{"compound": "V₂Er₅O₁₂", "space_group": "P-1", "method": "r2SCAN+U", "Neel temperature without 4f moments [K]": 33, "mean field temperature without 4f moments [K]": 552, "Curie Weiss temperature without 4f moments [K]": 501, "magnon bandwidth [meV]": 1130, "fastest magnon speed [km/s]": 19, "slowest magnon speed [km/s]": 6.4}
{"compound": "YSrNaCl₆", "space_group": "P-31c", "method": "r2SCAN+rVV10", "distance to the next valence band [eV]": 0.01}
{"compound": "V₂Mg₄O₉", "space_group": "P-3c1", "system": "at T = 300 K", "method": "r2SCAN", "median free path (heat carriers) [nm]": 29, "median speed (heat carriers) [km/s]": 4.7, "median lifetime (heat carriers) [ps]": 4.7}
{"compound": "VCrMg₁₄O₁₆", "space_group": "P4/mmm", "method": "r2SCAN+U", "mean Bader charge (Mg) [e]": 1.74, "mean Bader charge (Cr) [e]": 1.43, "mean Bader charge (V) [e]": 1.45, "mean Bader charge (O) [e]": -1.71}
{"compound": "Ge3MoO6", "space_group": "R-3", "method": "r2SCAN+U", "net magnetic moment [μB per atom]": 0.00}
{"compound": "ErS contact on 3C-SiC(001)", "method": "r2SCAN", "interface energy [J/m²]": 2.01}
{"compound": "Cu₄GeO₄", "space_group": "P4₂/n", "method": "r2SCAN", "volume [Å³ per atom]": 12.1}
{"compound": "Ru₂MnMg", "space_group": "R-3m", "system": "+3% isotropic strain within the (0001) plane", "method": "SevenNet-0 (machine-learned potential)", "energy relative to the unstrained cell [meV/atom]": 11.79, "mean in-plane stress, positive in tension [GPa]": 4.881}